The (0001) surface of rhombohedral Bi2Sn3Te6 (bismuth tin telluride) [R-3m] was studied in the study of adsorption in HSE06+D4 (starting from r2SCAN's structures) (remark: at this coverage), where its ΔE_ads of H (HSE06-D4) equals 1.19 eV.